Crystal; Symmetry; Theory; Optical dielectric constant ε∞ calculated with HSE06
FeGeO3 clinopyroxene; C2/c; HSE06, on the structure from r²SCAN+U; 3.65
Ga2O4Sn; Ama2; HSE06, on the structure from r²SCAN; 3.74
KNdO2; R-3m; HSE06, on the structure from r²SCANh; 3.33
AlCdSbTe; Pca2_1; HSE06, on the structure from r²SCANh; 8.36